Calculated properties

| formula | symmetry | system | expt. | method | remark | result |
|---|---|---|---|---|---|---|
| Be$_2$CdHgSe$_4$ | I-4, no. 82 | - | - | HLE17 | - | mean electron effective mass 0.21 electron masses |
| MgNiIr | Imma | neutral Mg vacancy | - | GGA-PBEsol | - | change of the net moment by a vacancy 0.00 μB |
| amorphous Ga$_{29.9}$Sn$_{8.4}$O$_{61.7}$ | - | - | - | r2SCAN+rVV10 | a learned potential made the glass | mean Born charge (Ga) 3.01 e; mean Born charge (O) -2.00 e; mean Born charge (Sn) 4.01 e |
| InTaVO$_6$ | C2/c, no. 15 | - | - | r2SCAN+U | - | effective density of valence states at 300 K 1.2e+21 per cm³; distance to the next valence band of its spin 0.00 eV; distance to the valence top of the other spin 1.31 eV |
| Sr2MgBi2 | Cmc21 | - | - | r²SCAN | - | volume 35.9 Å³ per atom |
| Rh3CuGa2 | P-3m1 | - | - | r²SCAN | - | resistivity times mean free path along worst axis 13.0 ×10⁻¹⁶ Ω m² |
| Mg5TeSe4 | P3m1 | - | - | HSE | - | calculated least direct gap 2.41 eV; calculated band gap with spin-orbit coupling 2.12 eV; calculated least direct gap with spin-orbit coupling 2.12 eV |
| tavorite-type iron(III) hydroxide sulfate | - | - | Fe(SO4)(OH) (phase not stated): refractive index 1.918 (at 589 nm, greatest principal value) | HSE | - | electronic permittivity 3.30; refractive index 1.82; birefringence 0.095; reflectance below the gap 0.084; electronic polarisability 8.84 Å³ per formula unit |
| AgNO$_3$ (lunar caustic) | R-3c, no. 167 | +4.5% shear strain between [0001] and [11-20] | unstrained AgNO3 (Pbca): refractive index 1.744 (293 K) | r2SCAN+D4 | - | mean electronic relative permittivity 3.478; long-wavelength refractive index (mean over directions) 1.865 |
| NaHgSbSe$_4$ | I-4, no. 82 | - | - | HSE12s | doubtful | hole mass (harmonic mean over directions) 1.363 m_e |
| La$_6$RhAu$_2$ | P2$_1$/c, no. 14 | - | - | r²SCAN | - | electrons per atom (filled shells, La 5d) 2.2; band centre from the Fermi level (filled shells, La 5d) -1.52 eV; electrons per atom (filled shells, La 4f) 0.1; band centre from the Fermi level (filled shells, La 4f) -1.75 eV; electrons per atom (filled shells, Rh 4d) 8.3; band centre from the Fermi level (filled shells, Rh 4d) -3.11 eV |
| ZrTiCo$_2$Ir$_2$Zn$_2$ | P-4m2, no. 115 | - | - | r²SCAN | - | volume 14.1 Å³ per atom |
| Au$_2$NbGa | P4/mmm, no. 123 | - | - | r²SCAN | - | field gradient Vzz (Nb) 6.30 ×10²¹ V/m²; field gradient's asymmetry (Nb) 0.00; quadrupole coupling size (Nb) 48.8 MHz; highest NQR line (Nb) 8.13 MHz; field gradient Vzz (Ga) -2.24 ×10²¹ V/m²; field gradient's asymmetry (Ga) 0.00 |
| GeF$_4$ (tetrafluorogermane) | I-43m, no. 217 | - | - | PBEsol+D3(BJ) | without LO-TO splitting | highest zone-center phonon frequency 713 cm⁻¹ |
| 2D heterostructure PtSSe/PtTe$_2$ | - | - | - | r2SCAN+rVV10 | - | binding energy 14.61 meV/Å²; spacing 3.594 Å; interface dipole 0.055 eV |
| Sr3Lu4O9 | R32 | - | - | r²SCAN | signs depend on the cell's orientation | second-harmonic coefficient (d11) 0.38 pm/V |